First-principles data

* zircon-type YAsO4 (I41/amd): r2SCAN meta-GGA total magnetic moment 0.00 μB per formula unit
* monoclinic Na$_{2}$GeTe$_{4}$ (P2$_{1}$/c): HSEsol total spin moment per formula unit 0.00 μB
* tetragonal TaMn$_{4}$Mo$_{5}$ (P4/mmm): DFT (PBEsol) (remark: another spin order may be lower) magnetic moment per formula unit 3.89 μB
* NaCaO(OH) (Cmcm): r2SCAN+rVV10 total spin moment 0.00 μB/formula unit